Simulation summary

DFT (r2SCAN) predicts that Sc6SbS4 (No. 63) has a spectral reflectance R(λ) at 450 nm of 31 %, a spectral reflectance R(λ) at 550 nm of 52 %, a spectral reflectance R(λ) at 633 nm of 60 % and a spectral reflectance R(λ) at 650 nm of 62 %.
DFT (r2SCAN) predicts that Sr2Pt3InGa4 (No. 115) has a spectral reflectance R(λ) at 450 nm of 55 %, a spectral reflectance R(λ) at 550 nm of 59 %, a spectral reflectance R(λ) at 633 nm of 64 % and a spectral reflectance R(λ) at 650 nm of 64 %.
DFT (r2SCAN) gives CaPd2Ag10 (No. 69) a spectral reflectance R(λ) at 450 nm of 55 %, a spectral reflectance R(λ) at 550 nm of 66 %, a spectral reflectance R(λ) at 633 nm of 75 % and a spectral reflectance R(λ) at 650 nm of 76 %.
DFT (r2SCAN) predicts that BaY2Zn3 (No. 123) has a spectral reflectance R(λ) at 450 nm of 50 %, a spectral reflectance R(λ) at 550 nm of 51 %, a spectral reflectance R(λ) at 633 nm of 53 % and a spectral reflectance R(λ) at 650 nm of 52 %.
DFT (r2SCAN) predicts that Zr2V3Si4 (P21/c) has a spectral reflectance R(λ) at 450 nm of 45 %, a spectral reflectance R(λ) at 550 nm of 47 %, a spectral reflectance R(λ) at 633 nm of 51 % and a spectral reflectance R(λ) at 650 nm of 51 %.
r²SCAN+rVV10 predicts that Ba3Cd2Sb4 (No. 12) has a spectral reflectance R(λ) at 450 nm of 43 %, a spectral reflectance R(λ) at 550 nm of 44 %, a spectral reflectance R(λ) at 633 nm of 41 % and a spectral reflectance R(λ) at 650 nm of 40 %.
r²SCAN+rVV10 predicts that Ba2RhPt (No. 160) has a spectral reflectance R(λ) at 450 nm of 43 %, a spectral reflectance R(λ) at 550 nm of 42 %, a spectral reflectance R(λ) at 633 nm of 44 % and a spectral reflectance R(λ) at 650 nm of 46 %.
DFT (r2SCAN) predicts that KPdF6 (No. 166) has a spectral reflectance R(λ) at 450 nm of 8 %, a spectral reflectance R(λ) at 550 nm of 4 %, a spectral reflectance R(λ) at 633 nm of 10 % and a spectral reflectance R(λ) at 650 nm of 10 %.
DFT (r2SCAN) gives NbBeSi (No. 62) a spectral reflectance R(λ) at 450 nm of 50 %, a spectral reflectance R(λ) at 550 nm of 52 %, a spectral reflectance R(λ) at 633 nm of 53 % and a spectral reflectance R(λ) at 650 nm of 54 %.
DFT (r2SCAN) gives RuPdIn2 (P4/mmm) a spectral reflectance R(λ) at 450 nm of 44 %, a spectral reflectance R(λ) at 550 nm of 45 %, a spectral reflectance R(λ) at 633 nm of 47 % and a spectral reflectance R(λ) at 650 nm of 48 %.
DFT (r2SCAN) gives Ca2RhPdP2 (Pmc21) a spectral reflectance R(λ) at 450 nm of 45 %, a spectral reflectance R(λ) at 550 nm of 48 %, a spectral reflectance R(λ) at 633 nm of 47 % and a spectral reflectance R(λ) at 650 nm of 47 %.
DFT (r2SCAN) gives Y3Ir2In3 (No. 189) a spectral reflectance R(λ) at 450 nm of 49 %, a spectral reflectance R(λ) at 550 nm of 56 %, a spectral reflectance R(λ) at 633 nm of 59 % and a spectral reflectance R(λ) at 650 nm of 60 %.